Computed values

Crystal	Space group	System	Method	Remark	Energy of formation [eV]
YAuAgAl	F-43m, #216	neutral Au on the Al site, 32-atom host supercell, chemical potentials taken from the elemental phases	r²SCAN	-	0.05
Mg2RhAl4Ge2	C2/m, #12	neutral Rh on the Ge site, 36-atom host supercell, chemical potentials taken from the elemental phases	HSE	doubtful: it includes the strain energy of another functional's geometry	-1.79
LaPdGeP	P4/nmm, #129	neutral missing La atom, 32-atom host supercell, chemical potentials taken from the elemental phases	rMS-RPBEl	doubtful: it includes the strain energy of another functional's geometry	5.17
Mn2AlSi	P4/mmm, #123	neutral missing Mn atom, 32-atom host supercell, chemical potentials taken from the elemental phases	PET-OMat-S (machine-learned potential)	-	1.25